Computed values

Within r2SCAN, Sr2Pt3Al5 (Cmc21) is found to have a ρλ figure of merit along the worst transport axis of 48.1 ×10⁻¹⁶ Ω m².
Sn<sub>2</sub>InBi<sub>3</sub>Se<sub>8</sub> (C2/m) was studied in r2SCAN+rVV10 shifted to the HSE06 gap, where its refractive index in the long-wavelength limit equals 3.91, its ion-clamped dielectric constant equals 15.3, its n at 589 nm equals 4.99, its Δn (long-wavelength limit) equals 0.402, its birefringence (λ = 589 nm) equals 0.612 and its photon energy hν at the 1 per micron onset of direct absorption equals 1.07 eV.
Within r2SCAN, W<sub>2</sub>Y<sub>3</sub>N<sub>6</sub> (I4/mmm) is found to have a principal component of the electric field gradient at the tungsten site of 43.0 ×10²¹ V/m² and a W quadrupolar asymmetry parameter η<sub>Q</sub> of 0.00.
Zr6ZnN (P-1) was studied in r2SCAN, where its absorptive part of the interband relative permittivity at 3 eV equals 14 and its absorptive part of the interband relative permittivity at 5 eV equals 7.7.
Within r2SCAN+rVV10, a R-3c aluminum fluoride (10-14)/F-43m zinc selenide (110) stack is found to have a work of separation (WoS) of 0.53 J/m², a shortest interatomic distance across the interface of 2.08 angstrom and a dipole potential step across the interface of 1.84 eV.
Nb<sub>2</sub>Ta<sub>2</sub>Ti (C2/m) was studied in PET-OMAD-S (machine-learned potential) (remark: without LO-TO splitting), where its highest Γ-point phonon frequency equals 188 1/cm.
beta-KrF2 (P42/mnm) (at 1 GPa) was studied in BEEF-vdW (remark: without LO-TO splitting), where its highest Γ-point phonon frequency equals 502 1/cm.
Within r2SCAN, Al<sub>2</sub>MoTi<sub>3</sub> (P-3m1) is found to have an E<sub>f</sub> of -0.4 eV per atom.